{"compound": "orthorhombic YbPdSn₂", "space_group": "No. 63", "method": "r²SCAN", "electrons per atom (filled shells, Yb 5d)": 1.9, "band centre from the Fermi level (filled shells, Yb 5d) [eV]": -3.84, "electrons per atom (filled shells, Yb 4f)": 13.8, "band centre from the Fermi level (filled shells, Yb 4f) [eV]": -0.32, "electrons per atom (filled shells, Pd 4d)": 9.3, "band centre from the Fermi level (filled shells, Pd 4d) [eV]": -3.67}
{"compound": "tetragonal KSb₄F₁₃", "space_group": "No. 87", "system": "holes in the valence band", "method": "r2SCAN + SOC", "remark": "The holes are so heavy that they may hop rather than move in bands, which the calculation assumes", "highest power factor over relaxation time (300 K) [×10¹⁰ W/(m K² s)]": 6.8, "highest power factor over relaxation time (600 K) [×10¹⁰ W/(m K² s)]": 9.7, "highest power factor over relaxation time (900 K) [×10¹⁰ W/(m K² s)]": 11}
{"compound": "gunningite (ZnSO₄·H₂O)", "system": "(111̄) slab, O-terminated, with SOH beneath, from the bulk band edges", "method": "r²SCAN", "surface electron affinity [eV]": 3.62}
{"compound": "chalcopyrite MgSiP₂", "space_group": "No. 122", "method": "DD-PBE0", "theoretical smallest direct gap [eV]": 1.915, "median energy of the optical transitions [eV]": 5.331, "lab value": "band gap = 2.03 eV (chalcopyrite)"}
{"compound": "trigonal ordered Hf₀.₂₅Ti₀.₇₅As₀.₅P₀.₅", "space_group": "No. 156", "method": "r²SCAN", "mean interband ε2 from 800 to 2500 nm": 34}
{"compound": "orthorhombic Li₂PdO₂", "space_group": "No. 71", "system": "O self-interstitial", "method": "r2SCAN with HSE06 band edges", "remark": "further charges may be stable", "zero phonon line (hole capture at charge -1) [eV]": 2.19, "relaxation energy (hole capture at charge -1) [eV]": 0.51, "mean phonon energy (hole capture at charge -1) [meV]": 48, "lower bound on the Huang Rhys factor (hole capture at charge -1)": 10.6, "classical barrier to nonradiative capture (hole capture at charge -1) [eV]": 1.39, "emission peak if radiative (hole capture at charge -1) [eV]": 1.68}
{"compound": "tetragonal CaLa₄Y₁₅", "space_group": "No. 123", "method": "r²SCAN", "largest spin moment within a sphere [μB]": 0.72}
{"compound": "trigonal Hf₃Pt₂NiSi₃", "space_group": "No. 156", "method": "PET-OMat-S (machine-learned potential)", "volume [Å³ per atom]": 18.0}
{"compound": "trigonal Rb₃Cu₂HgCl₉", "space_group": "No. 164", "method": "r2SCAN+U+rVV10", "states at Fermi level with spin-orbit coupling [per eV per atom]": 0.14}
{"compound": "a-Al₅₀N₅₀", "system": "Cu interstitial, average over sites", "method": "HSE06", "remark": "this method missed its lab check in oxides; a learned potential made the glass", "vertical level above valence band (charge +2 to +1) [eV]": 1.36, "vertical level below conduction band (charge +2 to +1) [eV]": 2.18, "vertical level above valence band (charge 0 to +1) [eV]": 1.66, "vertical level below conduction band (charge 0 to +1) [eV]": 1.91, "vertical level above valence band (charge -1 to 0) [eV]": 1.51, "vertical level below conduction band (charge -1 to 0) [eV]": 2.02}
{"compound": "cubic CrPS", "space_group": "No. 198", "method": "r²SCAN", "elastic constant (C11) [GPa]": 233, "elastic constant (C12) [GPa]": 43.8, "elastic constant (C44) [GPa]": 62.6}
{"compound": "trigonal Cs₃SrV₂F₉", "space_group": "No. 164", "method": "r2SCAN+U", "energy above hull [meV/atom]": 11, "density [g/cm³]": 4.85}
{"compound": "triclinic MnTi₅Se₁₀", "space_group": "No. 2", "method": "r²SCAN", "shear modulus [GPa]": 31.4, "Young's modulus [GPa]": 76.0, "Poisson ratio": 0.21, "density [g/cm³]": 5.16, "hydrostatic bulk modulus [GPa]": 40.4, "universal anisotropy index": 0.99}
{"compound": "orthorhombic Ba₂Zn₃Al₅", "space_group": "No. 72", "method": "r²SCAN", "volume [Å³ per atom]": 22.6}
{"compound": "rhombohedral Nb₂CSb₂", "space_group": "No. 166", "method": "r2SCAN+rVV10", "mean Bader basin volume (Nb) [Å³]": 13.6, "mean Bader basin volume (C) [Å³]": 11.6, "mean Bader basin volume (Sb) [Å³]": 30.2}
{"compound": "rhombohedral SnP₂Se₃S₃", "space_group": "No. 146", "method": "r2SCAN+rVV10", "formation energy [eV per atom]": -0.30}